Calculated properties

- monoclinic CsAlF₄·2H₂O [C2/c, monoclinic], at 300 K: r²SCAN κ_lat 1.2 W/(m·K), isotopically pure lattice thermal conductivity 1.2 W/(m·K), lattice thermal conductivity at a grain size of 100 nm 1.1 W/(m·K), lattice contribution to the thermal diffusivity 0.54 mm²/s, volumetric heat capacity at constant volume 2.14 MJ/(m³ K)
- monoclinic Ca₃Zr₂SnN₆ [C2/m, monoclinic], at 300 K: r²SCAN κ_lat 8.1 W/(m·K), isotopically pure lattice thermal conductivity 8.2 W/(m·K), lattice thermal conductivity at a grain size of 100 nm 5.1 W/(m·K), lattice contribution to the thermal diffusivity 3.2 mm²/s, volumetric heat capacity at constant volume 2.51 MJ/(m³ K), specific-heat-weighted anharmonic phonon linewidth in percent of frequency 2.6
- monoclinic YCo₃O₆ [C2/m, monoclinic], at 600 K: r2SCAN+U κ_lat (a axis) 21 W/(m·K), κ_lat (b axis) 16 W/(m·K), lattice part of the thermal conductivity along c 8.1 W/(m·K)
- Na3AuS2 [R-3c], at 300 K: r²SCAN κ_lat 2.0 W/(m·K), isotopically pure lattice thermal conductivity 2.0 W/(m·K), lattice thermal conductivity at a grain size of 100 nm 1.5 W/(m·K), lattice contribution to the thermal diffusivity 1.2 mm²/s, volumetric heat capacity at constant volume 1.68 MJ/(m³ K), specific-heat-weighted anharmonic phonon linewidth in percent of frequency 3.8
- K2Cd2O3 [P21/c], at 300 K: r²SCAN κ_lat 1.0 W/(m·K), isotopically pure lattice thermal conductivity 1.0 W/(m·K), lattice thermal conductivity at a grain size of 100 nm 0.96 W/(m·K), lattice contribution to the thermal diffusivity 0.49 mm²/s, volumetric heat capacity at constant volume 2.04 MJ/(m³ K), specific-heat-weighted anharmonic phonon linewidth in percent of frequency 7.6
- Sr2Mn3O8 [C2/m], at 300 K: r2SCAN+U κ_lat 12 W/(m·K), isotopically pure lattice thermal conductivity 12 W/(m·K), lattice thermal conductivity at a grain size of 100 nm 6.7 W/(m·K), lattice contribution to the thermal diffusivity 4.7 mm²/s, volumetric heat capacity at constant volume 2.48 MJ/(m³ K), specific-heat-weighted anharmonic phonon linewidth in percent of frequency 1.0
- gamma′-V₂O₅, at 300 K: r²SCAN κ_lat (a axis) 1.2 W/(m·K), κ_lat (b axis) 3.5 W/(m·K), lattice part of the thermal conductivity along c 1.7 W/(m·K); vs expt.: V2O5 (Pmmn): thermal conductivity 4.4 W/(m K) (298 K)
- monoclinic HfTaO₃N [P2₁, monoclinic], at 600 K: r²SCAN κ_lat 6.2 W/(m·K), isotopically pure lattice thermal conductivity 6.2 W/(m·K), lattice thermal conductivity at a grain size of 100 nm 4.7 W/(m·K), lattice contribution to the thermal diffusivity 1.8 mm²/s, volumetric heat capacity at constant volume 3.39 MJ/(m³ K), specific-heat-weighted anharmonic phonon linewidth in percent of frequency 2.8